At the PBE level, the sodium lanthanum hafnium oxide NaLaHf2O6 [Amm2, no. 38] shows a unit-cell volume (Z = 2) of 278.6 Å³ and a volume per atom of 13.93 Å³.
According to PBE, Cr3Ge [Pm-3n] has a volume of the unit cell of 96.15 Å³, a number of atoms in the cell of 8 and a volume per atom of 12.02 Å³.
According to r2SCAN, the tin oxide SnO2 [Ama2, no. 40] has a unit-cell volume (Z = 8) of 545.1 Å³.
At the r2SCAN+rVV10 level, Zn2BeTe3 [Cc] shows a volume of the conventional unit cell of 625.7 Å³, a number of atoms in the cell of 24 and a volume per atom of 26.07 Å³.
According to r2SCAN, the Ca-Rh-Ga compound Ca3RhGa3 [Imm2, no. 44] has a unit-cell volume of 337.0 Å³ and a number of atoms in the cell of 14.
At the r2SCAN level, the Ti-Ir-Ni-Al compound Ti3Ir2NiAl3 [P-62m, no. 189] shows a volume of the conventional unit cell (9 atoms) of 132.3 Å³ and a volume per atom of 14.70 Å³.
At the r2SCAN level, Pd15MnPS15 [P1, no. 1] shows a conventional cell volume (Z = 1) of 557.8 Å³.
At the PET-OMat-S (machine-learned potential) level, the Mo-Cu compound Mo2Cu3 [P4/nmm, no. 129] shows a cell volume V of 134.4 Å³ and a number of formula units Z of 2.
According to r2SCAN+D4, bcc Fe has a unit cell volume of 23.38 Å³ and a number of atoms in the cell of 2.
According to PBEsol, Zr7NiSi8 [Pm] has a conventional cell volume of 270.3 Å³ and a number of atoms in the cell of 16.
At the r2SCAN+rVV10 level, LiVIrGa [F-43m] shows a volume of the unit cell (16 atoms) of 208.3 Å³.
According to EAM (force field), the Ag-Cu compound Ag2Cu3 [P4/mmm, no. 123] has a unit cell volume (10 atoms) of 139.1 Å³ and a volume per atom of 13.91 Å³.